Computed values

Task: estimate the HSE06 result for TiWSi<sub>2</sub> (space group P4mm).
Answer: cell volume 56.94 Å³ and number of formula units Z 1

Q: What does r2SCAN give for La<sub>4</sub>GeTe<sub>3</sub> (space group Cmmm)?
A: The unit cell volume is 538.7 Å³ and the number of formula units Z is 2.

Q: What does SevenNet-l3i5 (machine-learned potential) give for TiIrO4 (space group I41md)?
A: The unit cell volume is 262.6 Å³ and the number of formula units Z is 4.

Task: estimate the r2SCAN result for CsCl-type InLa (space group Pm-3m).
Answer: unit cell volume 61.95 Å³ and number of formula units Z 1

Q: What does vdW-DF3-opt1 give for K2AuBr4 (space group P4/mmm)?
A: The unit cell volume is 223.0 Å³, the number of formula units Z is 1 and the volume per atom is 31.86 Å³.

Q: What does PBE give for LaNi<sub>2</sub>B<sub>2</sub>C (lanthanum nickel borocarbide) (space group I4/mmm)?
A: The unit cell volume (12 atoms) is 141.2 Å³ and the volume per atom is 11.77 Å³.

Q: What does SevenNet-l3i5 (machine-learned potential) give for Mn<sub>3</sub>Nb<sub>2</sub>Si (space group R-3m)?
A: The conventional cell volume (hexagonal axes, Z = 3) is 240.7 Å³.

Task: estimate the HSE06+D3 result for Sb<sub>2</sub>Te<sub>2</sub>S (space group R-3m).
Answer: volume of the conventional unit cell (hexagonal axes, 15 atoms) 413.4 Å³

Q: What does r2SCAN give for Al<sub>20</sub>Ti<sub>2</sub>Sr (space group Fd-3m)?
A: The unit cell volume is 3157 Å³ and the number of atoms in the cell is 184.

Q: What does r2SCAN give for CsLaCdTe3 (space group R3m)?
A: The volume of the unit cell (hexagonal axes) is 738.2 Å³ and the number of atoms in the cell is 18.

Task: estimate the PET-OMat-S (machine-learned potential) result for Ti<sub>2</sub>YN<sub>3</sub> (space group P-3m1).
Answer: volume of the conventional unit cell 66.18 Å³, number of formula units Z 1 and volume per atom 11.03 Å³

Task: estimate the PBEsol result for Rb<sub>2</sub>Se<sub>3</sub> (space group Cmc2<sub>1</sub>).
Answer: volume of the unit cell 644.3 Å³, number of atoms in the cell 20 and volume per atom 32.22 Å³

Q: What does PET-OMat-S (machine-learned potential) give for B2CSe (space group I-42d)?
A: The conventional cell volume is 159.1 Å³ and the number of atoms in the cell is 16.

Q: What does r²SCAN+SOC give for AlNb<sub>2</sub> (space group Fmmm)?
A: The conventional cell volume is 207.8 Å³ and the number of atoms in the cell is 12.

Task: estimate the r²SCAN+rVV10 result for Pd<sub>3</sub>Cu<sub>2</sub>Te<sub>4</sub> (space group P-3m1).
Answer: volume of the conventional unit cell (Z = 8) 1482 Å³

Q: What does r2SCAN give for Sn<sub>5</sub>CaBa<sub>4</sub>O<sub>15</sub> (space group P4/mmm)?
A: The volume of the conventional unit cell (25 atoms) is 347.8 Å³.

Q: What does r2SCAN give for LaNi2Zn5 (space group Immm)?
A: The conventional cell volume (16 atoms) is 259.8 Å³.

Q: What does PET-OMat-S (machine-learned potential) give for Ag<sub>5</sub>Au<sub>2</sub> (space group C2/m)?
A: The unit cell volume is 249.6 Å³ and the number of formula units Z is 2.

Q: What does r2SCAN give for PbK<sub>2</sub>ClF<sub>6</sub> (space group Fm-3m)?
A: The volume of the unit cell is 852.9 Å³ and the number of atoms in the cell is 40.

Task: estimate the PBEsol result for Ir<sub>4</sub>Mo<sub>2</sub>NbTaSi<sub>4</sub> (space group Pm).
Answer: unit-cell volume (12 atoms) 171.8 Å³ and volume per atom 14.32 Å³

Q: What does r²SCAN+rVV10 give for KSrCaYTe4 (space group P2/m)?
A: The volume of the unit cell is 278.0 Å³, the number of formula units Z is 1 and the volume per atom is 34.75 Å³.

Q: What does r2SCAN give for LiSe (space group P6<sub>3</sub>/mmc)?
A: The volume of the unit cell is 77.32 Å³ and the number of atoms in the cell is 4.

Task: estimate the r²SCAN+D3(BJ) result for Zr<sub>3</sub>HfSe<sub>8</sub> (space group R-3m).
Answer: cell volume V (hexagonal axes) 940.7 Å³ and number of formula units Z 3

Task: estimate the revPBE result for Pt<sub>3</sub>PdGe<sub>2</sub>Si<sub>2</sub> (space group Pm).
Answer: cell volume V 131.6 Å³, number of atoms in the cell 8 and volume per atom 16.45 Å³